| Crystal | Space group | Functional | Unit-cell volume (10 atoms) [Å³] |
|---|---|---|---|
| CeFeSi3 | I4mm | DFT-r2SCAN | 160.9 |